Within r2SCAN, Co5Sc6 (Immm) is found to have a mean Bader charge (Sc) of 1.37 e and a mean Bader charge (Co) of -1.64 e. Np3TlNa2Te6 (C2/m) was studied in r2SCAN+rVV10, where its energy above hull equals 8 meV/atom, its cohesive energy equals 4.09 eV/atom, its density equals 7.02 g/cm³ and its formation energy with spin-orbit coupling equals -1.142 eV/atom. ZnBaO2 (P3121) was studied in GW (G0W0 from r2SCAN), where its theoretical band gap equals 4.38 eV. SrSb2Te4 (P-3m1) was studied in r2SCAN, where its density equals 5.72 g/cm³, its energy above competing phases equals 27 meV/atom and its cohesive energy equals 2.93 eV/atom. Within vdW-DF3-opt2, In3Y3Se2S4 (P1) is found to have a theoretical band gap of 0.76 eV. The (001) surface of TeSe (I4/mmm) (ending in Se over Te) was studied in r2SCAN+rVV10, where its work function equals 5.15 eV. Within r2SCAN, Zn2GeS4 (I-42m) (at 600 K) is found to have a lattice thermal conductivity (a) of 4.6 W/(m K), a lattice thermal conductivity (b) of 4.6 W/(m K) and a lattice thermal conductivity (c) of 7.5 W/(m K). In2AuNi2Sn (Cmmm) was studied in PBEsol, where its energy of formation equals -0.20 eV/atom.